1. Sr3Bi2 (space group P-3m1): LDA unit-cell volume 188.2 Å³, number of formula units Z 1
2. AsB2In2N3 (space group R3m, No. 160): r2SCAN unit-cell volume (hexagonal axes) 310.0 Å³, number of atoms in the cell 24
3. Ga4S3Se (space group Cm, No. 8): r²SCAN+D3(BJ) unit-cell volume 357.9 Å³, number of formula units Z 2
4. AgAl4Na2Si2 (space group I4/mmm, No. 139): r2SCAN unit-cell volume (18 atoms) 356.8 Å³, volume per atom 19.82 Å³
5. C3Nb4 (space group C2/m, No. 12): r2SCAN unit-cell volume 175.9 Å³, number of atoms in the cell 14, volume per atom 12.56 Å³
6. ordered Hf0.5Ti0.5O2 (space group P2_1, No. 4): MACE-MPA-0 (machine-learned potential) unit-cell volume (12 atoms) 124.8 Å³
7. Na2S6Sn2U (space group C2/m, No. 12): r²SCAN+rVV10 unit-cell volume 543.0 Å³, number of atoms in the cell 22, volume per atom 24.68 Å³
8. Hf3Te2 (space group I4/mmm, No. 139): rev-vdW-DF2 unit-cell volume 245.1 Å³, number of formula units Z 2
9. Co2FeRuS5 (space group C2/m, No. 12): r²SCAN+rVV10 unit-cell volume (Z = 4) 537.8 Å³
10. AlZn (space group R-3m, No. 166): r2SCAN unit-cell volume (hexagonal axes) 182.8 Å³, number of formula units Z 6
11. Al7AsP4Sb2 (space group P1, No. 1): r²SCAN+SOC unit-cell volume 323.4 Å³, number of formula units Z 1
12. RhSnTi (space group P6_3/mmc, No. 194): PBEsol+SOC unit-cell volume 98.53 Å³, number of atoms in the cell 6, volume per atom 16.42 Å³
13. In4N3P (space group P3m1): MACE-MPA-0 (machine-learned potential) unit-cell volume 145.8 Å³, number of formula units Z 1, volume per atom 18.22 Å³
14. Au2Cl4Zn (space group P4_2/nnm, No. 134): r²SCAN+rVV10 unit-cell volume (Z = 2) 350.6 Å³
15. In2Ti2O7 (space group C2/m): HSE06 unit-cell volume (Z = 2) 300.4 Å³
16. AsCa2I (space group R-3m, No. 166): r²SCAN+rVV10 unit-cell volume (hexagonal axes) 365.1 Å³, number of formula units Z 3, volume per atom 30.42 Å³